First-principles data

r²SCAN+rVV10 gives NiUF6 in #148 a conventional cell volume (hexagonal axes, 24 atoms) of 336.0 Å³ and a volume per atom of 14.00 Å³.
DFT-r2SCAN predicts that Ti2Si2SeS in P4mm has a conventional cell volume of 93.96 Å³ and a number of formula units Z of 1.
DFT-PBEsol predicts that Li2SnF6 in #162 has a conventional cell volume (Z = 1) of 97.39 Å³ and a volume per atom of 10.82 Å³.
DFT-PBEsol predicts that HfTiSi in #139 has a conventional cell volume (Z = 4) of 200.1 Å³.
DFT-r2SCAN gives ZrTi3N3 in #12 a conventional cell volume (28 atoms) of 325.4 Å³.
DFT-r2SCAN gives BaS3 in #41 a conventional cell volume (Z = 4) of 456.5 Å³.
r²SCAN+rVV10 predicts that FeTaSe3 in #11 has a conventional cell volume (10 atoms) of 218.7 Å³.
DFT-HSE06 gives CaAs2P in #2 a conventional cell volume (8 atoms) of 178.6 Å³.
PET-OMAD-S (machine-learned potential) predicts that ordered Ta0.5Nb0.5C in #187 has a conventional cell volume (4 atoms) of 45.30 Å³ and a volume per atom of 11.33 Å³.
DFT-PBEsol predicts that Ti4RuHg in #123 has a conventional cell volume (6 atoms) of 97.50 Å³ and a volume per atom of 16.25 Å³.
MACE-MPA-0 (machine-learned potential) predicts that WMn2Pt in P4/mmm has a conventional cell volume (4 atoms) of 55.39 Å³.
DFT-r2SCAN gives CaNiCoC2 in I-4m2 a conventional cell volume of 114.8 Å³ and a number of atoms in the cell of 10.
DFT-r2SCAN predicts that BiTaO2F4 in #62 has a conventional cell volume of 449.9 Å³, a number of atoms in the cell of 32 and a volume per atom of 14.06 Å³.
DFT (LDA) predicts that InSc2AlO6 in #146 has a conventional cell volume (hexagonal axes) of 319.4 Å³ and a number of formula units Z of 3.
HSE06+D3(BJ) gives ordered W0.25Mo0.75S2 in #187 a conventional cell volume (12 atoms) of 200.0 Å³.
DFT-r2SCAN predicts that SrAl2C2 in Pnma has a conventional cell volume (20 atoms) of 271.8 Å³.